Simulation summary

| compound | symmetry | functional | E above hull [meV per atom] | cohesive energy (E_coh) [eV/atom] | total DOS at the Fermi energy [per eV per atom] | Sommerfeld parameter γ from the bare DOS at E_F [mJ/(mol K²)] | mass per unit volume [g/cm3] |
|---|---|---|---|---|---|---|---|
| AlMgSr | Imm2 | DFT (r2SCAN) | 50 | 2.52 | 0.46 | 3.24 | 2.68 |
| Ag11Ca3 | Immm | DFT (r2SCAN) | 40 | 2.87 | 0.32 | 10.6 | 7.26 |